Simulation summary

crystal; symmetry; case; functional; remark; result; measured
lithium monoboride (LiB); P6_3/mmc; -; DFT (r2SCAN); -; "ρ_calc 1.368 g/cm3; mean NN distance 1.996 Å; a 4.003 Å; unit-cell edge length c 3.107 Å; mean bond length between the Li site and its 6 nearest neighbours 2.438 Å"; -
Na3FeO3; P2_1/c; -; r2SCAN+U; -; "effective mass of holes normal to the (100) plane 13 m0; c-axis hole effective mass 19 m0; m_h* (∥ b) 29 m0"; -
Sc4NiPd2; R-3m; -; DFT (r2SCAN); -; DOS(E_F) 0.70 per eV per atom; -
cubic Ba3SnO (100)/cubic ruthenium aluminide (100); -; -; r2SCAN+rVV10; -; "ideal work of separation 2.74 J m-2; minimum distance across the interface d_min 2.38 Å; work function difference (film minus the substrate) -1.43 eV"; -
silver indium disulfide (AgInS2); Pna2_1; -; DFT (r2SCAN); -; "thermal expansion contribution to the band gap temperature coefficient at 300 K -0.03 meV/K; thermal-expansion term of the zero-point band-gap renormalisation -7 meV; thermal expansion (TE) correction to the static-lattice bandgap at 300 K -13 meV"; -
Sc4Co; I4/m; -; PET-OMat-S (machine-learned potential); without LO-TO splitting; maximum zone-center phonon frequency (no LO-TO splitting) 236 cm^-1; -
Cu2Ag; P6_3/mmc; -; LAK; -; average DOS within approximately ±0.2 eV of the Fermi level 0.244 states/eV per atom; -
Ag8Au4Bi; Pmm2; -; DFT (r2SCAN); -; "Bi 6p orbital occupancy per atom 3.4; centroid of the occupied Bi 6p PDOS (E_F = 0) -3.18 eV"; -
Y6GaSn2 (10-10) surface; P-62m; 7.1-Å-thick slab; r2SCAN+SOC; -; workfunction 3.1 eV; -
perovskite CaZrS3; Pnma; at 600 K; DFT (r2SCAN); -; "a-axis phonon thermal conductivity κ_ph 1.3 W/(m·K); lattice thermal conductivity κ_l in the b direction 1.3 W/(m·K); lattice thermal conductivity κ_l in the c direction 1.2 W/(m·K)"; -
Co2Ag2Ru3; Cm; -; PBEsol+DMFT; -; "largest persistent d-electron local moment in the paramagnet 0.772 Bohr magnetons; largest instantaneous d-shell magnetic moment 1.639 Bohr magnetons; quasiparticle mass enhancement factor m*/m_b 1.735"; -
Ca2PF; Pmmn; -; DFT (r2SCAN); -; "energy above the convex hull 23 meV atom⁻¹; cohesive energy (E_coh) 4.52 eV/atom; ρ_calc 2.55 g/cm3"; -
NbMo5; P4/mmm; -; DFT-PBEsol; -; "basal-plane ρλ 6.916 10⁻¹⁶ Ω m²; (ρλ)_c 7.251 10⁻¹⁶ Ω m²; polycrystalline Poisson's ratio ν (Hill average) 0.308; polycrystalline longitudinal sound velocity 6.430 km/s; shear sound speed (polycrystalline) 3.387 km/s; Debye temperature derived from elastic moduli 450.7 K"; -
tetragonal YC2; I4/mmm; -; DFT (r2SCAN); -; "pressure coefficient of the highest-frequency mode 2.8 cm-1/GPa; Grueneisen coefficient of the highest-lying vibrational mode 0.19; minimum mode Grüneisen parameter for frequencies at or above 50 cm-1 0.19; bulk modulus B 114 GPa"; -
Rb6I3Br2Cl; C2/m; -; r2SCAN+rVV10; -; "shortest Rb–Cl distance 3.34 Å; shortest Rb–Br distance 3.43 Å; shortest Rb–I distance 3.60 Å"; -
ScZrRhPd; F-43m; -; DFT (r2SCAN); -; "reflectance at 450 nm 29 %; reflectance at 550 nm 42 %; reflectance at 633 nm 53 %; reflectance at 650 nm 57 %"; -
TiMoSi; Pnma; -; DFT (r2SCAN); -; "reflectance at 450 nm 50 %; reflectance at 550 nm 55 %; reflectance at 633 nm 56 %; reflectance at 650 nm 55 %"; -
3C-Ag (111) on an orthorhombic cadmium diphosphide (100) substrate, coincidence cell 2; -; -; r2SCAN+rVV10 with HSE06 band edges; this method failed a lab check: a barrier's change between two metals on one substrate; "n-type SBH 1.16 eV; p-type SBH 0.955 eV"; Ag on CdP2: Schottky barrier for electrons 1.03 eV (single crystal, 2e+16 carriers per cm³, n-type, metal deposited in vacuum, cleaved surface)
TaCuPtPd; I-4m2; -; SevenNet-0 (machine-learned potential); -; "C44 60.38 GPa; polycrystalline Poisson's ratio ν (Hill average) 0.407; polycrystalline longitudinal sound velocity 4.332 km/s; shear sound speed (polycrystalline) 1.713 km/s; Debye temperature derived from elastic moduli 233.9 K"; -
Mg2Pb2SSe3; P3m1; -; DFT-PBEsol; -; m_h* (harmonic average over directions) 0.952 m0; -
Sc5RuIr4; P4/mmm; -; DFT (r2SCAN); -; "DOS at the Fermi level (SOC included) 0.20 per eV per atom; cohesive energy including spin-orbit coupling 6.19 eV/atom"; -
amorphous 84.4SiO2–15.6Al2O3 (mol%); -; -; a learned potential; -; "volumetric mass density 2.299 g/cm3; total atom concentration 68.847 atoms/nm³; cation coordination number (average) 4.042"; -
PbLaPaO2; I4mm; -; DFT (r2SCAN); -; "Pb 6s orbital occupancy per atom 1.5; centroid of the occupied Pb 6s PDOS (E_F = 0) -8.59 eV; Pb 6p orbital occupancy per atom 2.8; centroid of the occupied Pb 6p PDOS (E_F = 0) -1.70 eV; La 5d orbital occupancy per atom 1.5; centroid of the occupied La 5d PDOS (E_F = 0) -4.03 eV"; -
Ba2RuRhSi2; P-4m2; -; r2SCAN+rVV10; -; "layer thickness d (between outermost atomic centres) 5.41 Å; monolayer strain on release from the crystal 0.0 %; interlayer d-spacing of the bulk 9.49 Å; shortest distance between atoms in adjacent layers 4.96 Å"; -